DFT results

Task: estimate the r²SCAN result for PtSrAs2O5 (P21/c).
Answer: E_f -1.68 eV/atom

Task: estimate the r2SCAN+rVV10 result for InAgAu2Pd (P3m1).
Answer: E_f -0.14 eV/atom

Experiment gives Fe3C (Pnma) a formation enthalpy of 0.0542 eV/atom (298 K).
Q: What does HSE06 give for cohenite (iron carbide)?
A: The E_f is 0.24 eV/atom.

Q: What does r²SCAN give for ZnRu2Nb (P4/mmm)?
A: The E_f is -0.32 eV/atom.